Simulation summary

crystal	space group	functional	remark	result
AsFe4Sb	Imma	BLYP	another spin order may be lower	magnetic moment 8.76 μB/formula unit
N5ScTi3	Cm	r2SCAN+rVV10	-	net moment per formula unit 0.00 μB